Ba₃Hf₂LaO₉ (P3̄m1, trigonal) by r²SCAN -> states at the Fermi level 0.61 per eV per atom
Sb4Te2S (R-3m) by r²SCAN+rVV10 -> states at the Fermi level 0.009 per eV per atom
FeRh₂ (Cmmm, orthorhombic) by r²SCAN -> states at the Fermi level 0.92 per eV per atom
CuSb₇Zr₄ (P4bm, tetragonal) by r²SCAN -> states at the Fermi level 0.42 per eV per atom
Ba8IrPd3 (C222) by r²SCAN -> states at the Fermi level 0.57 per eV per atom
Cu₂P (Fm3̄m, cubic) by r²SCAN -> states at the Fermi level 0.38 per eV per atom
AgNi₂Pt₃ (P4/mmm, tetragonal) by r²SCAN -> states at the Fermi level 0.82 per eV per atom
InSn4Se5 (Immm) by r²SCAN+rVV10 -> states at the Fermi level 0.17 per eV per atom
As₁₂Lu₅Ni₁₆Zr₃ (P6̄2m, hexagonal) by r²SCAN -> states at the Fermi level 0.49 per eV per atom
Al₂In₉Sr₃ (Immm, orthorhombic) by r²SCAN -> states at the Fermi level 0.36 per eV per atom
Mg₇Rh (R3̄m, rhombohedral) by r²SCAN -> states at the Fermi level 0.37 per eV per atom
LaV4Fe8 (I4/mmm) by r²SCAN -> states at the Fermi level 0.46 per eV per atom
FeGa₄NiSc₂ (Amm2, orthorhombic) by r²SCAN -> states at the Fermi level 0.46 per eV per atom
TiNb7 (I4/mmm) by r²SCAN -> states at the Fermi level 1.59 per eV per atom
ordered Ti₂In₀.₅Al₀.₅ (C2/m, monoclinic) by r²SCAN -> states at the Fermi level 0.44 per eV per atom
CRhRu₂Y (P4/mmm, tetragonal) by r²SCAN -> states at the Fermi level 0.44 per eV per atom
Ca₂Ga₆La (P6/mmm, hexagonal) by r²SCAN -> states at the Fermi level 0.35 per eV per atom
Ge₂Pd₈S (C2/m, monoclinic) by r²SCAN -> states at the Fermi level 0.35 per eV per atom
Sc3Co7Al2 (R-3m) by r²SCAN -> states at the Fermi level 0.71 per eV per atom
Pd7InS2 (I4/mmm) by r²SCAN -> states at the Fermi level 0.59 per eV per atom
In₂PtSc (Cmcm, orthorhombic) by r²SCAN -> states at the Fermi level 0.41 per eV per atom
InPt₅Sn (P4/mmm, tetragonal) by r²SCAN -> states at the Fermi level 0.40 per eV per atom
Au₃Bi₂Pd₂ (P1̄, triclinic) by r²SCAN -> states at the Fermi level 0.39 per eV per atom
AuHf₄Sb (C2/m, monoclinic) by r²SCAN -> states at the Fermi level 0.51 per eV per atom